According to r2SCAN+rVV10, FrPaAs2 [R-3m] has an electron effective mass for density of states calculations of 6.6 m_e, a CB effective density of states at 300 K of 4.3e+20 cm^-3, an energy separation to the next conduction band of 0.14 eV, a mh of 1.2 m_e, a valence-band density-of-states effective mass of 7.1 m_e and an effective valence band density of states (300 K) of 4.8e+20 cm^-3.

According to r2SCAN shifted to the HSE06 gap, NaLi2Bi3S6 [C2/m] has an index of refraction at 38° to the a-axis for a wavelength of 589 nm of 3.22, a n(589 nm) at 51° from c of 3.41 and an index of refraction for b-polarized light (589 nm) of 3.44.

According to DFT (r2SCAN), TiRuRhSn [F-43m] has a partial DOS of Ti 3d states at EF per eV and Ti atom of 0.58, a partial DOS of Ru 4d states at EF per eV and Ru atom of 0.48, a partial DOS of Rh 4d states at EF per eV and Rh atom of 0.45, a partial DOS of Sn 5s states at EF per eV and Sn atom of 0.022 and a partial DOS of Sn 5p states at EF per eV and Sn atom of 0.24.

At the r2SCAN+rVV10 level, BaSiO3(001) on TiO2(101) (P4_2/mnm) shows a work of separation W_sep of 1.20 J/m^2, a d_min (film–substrate) of 2.05 angstrom and an interface dipole Δ of -2.84 eV.

According to r2SCAN+rVV10, Cs2BaPb2Se4 [C2/m] has a number of electrons in occupied 6p states per Pb atom of 1.9, a number of electrons in occupied 4p states per Se atom of 4.9 and a Se 4p-band center vs. VBM (occupied states) of -1.46 eV.

According to r2SCAN with HSE06 band edges, the N_{O} defect in TiSn7O16 [Immm] (8l Wyckoff site, x = 0, y = 0.19, z = 0.12) (remark: further charges may be stable) has a no. of unpaired electrons for defect charge 0 of 1 and a no. of unpaired electrons for defect charge -1 of 0.00.

At the r2SCAN shifted to the HSE06 gap level, ZnNbF6 [C2/m] shows a long-wavelength refractive index of 1.52, an ion-clamped dielectric constant of 2.32, a refractive index at 589 nm of 1.55, a zero-frequency electronic birefringence Δn(0) of 0.012, a birefringence (λ = 589 nm) of 0.014 and a lowest photon energy with direct absorption coefficient α_dir ≥ 1 μm⁻¹ of 2.38 eV.

At the DFT (r2SCAN) level, Cu3P11 [Cm] shows a Raman shift Δν̃ of the most intense peak of 412 1/cm, a percentage of the total Raman spectral area in the strongest line of 17, a Raman scattering efficiency of the most intense mode of 5900 ×10⁻⁹ per cm per sr, a Raman scattering efficiency dS/dΩ summed over all modes of 35000 ×10⁻⁹ per cm per sr and an average electronic dielectric constant of 12.48.

According to DFT (LDA), BeGeN2 [I-42d] ((001) biaxial strain, ε = +2.4%) has a strain energy of 10.48 meV per atom and an average of the two in-plane principal stresses (tension taken as positive) of 7.905 GPa.

At the DFT (r2SCAN) level, Cd substituting for Zn in CuZnGaSe3 [Cm] (1 in 6) shows a substitution energy of 0.3 eV.

At the hybrid DFT (HSE06) level, W4SiC2P [P-6m2] shows a calculated bandgap of 0.0 eV.

At the hybrid DFT (HSE06) level, the Sr 3d5/2 XPS peak of Sr4Ti3O10 [I4/mmm] shows a core-level binding energy referenced to the VBM of 129.66 eV.

According to r2SCAN+rVV10 with HSE06 band edges, the H_{i} defect in ordered Mg0.5Hg0.5Se [P-4m2] has a charge-state transition level (0/+1) referenced to the VBM of 1.50 eV and a charge-state transition level (0/+1) under the CBM of 0.01 eV.

At the hybrid DFT (HSE06) level, the As_{C}–B_{C} center in diamond (C) shows a pairing energy (energy cost of separating the pair) for As_{C}[+1] + B_{C}[−1] -> (As_{C}-B_{C})[0] of 0.97 eV.

According to DFT (r2SCAN), ScMnFe [Cmcm] has a calculated bandgap of 0.0 eV.

At the r2SCAN+rVV10 level, hexagonal BN(0001) on PbS(100) shows a work of separation W_sep of 0.37 J/m^2, a d_min (film–substrate) of 3.45 angstrom and an interface dipole Δ of -0.25 eV.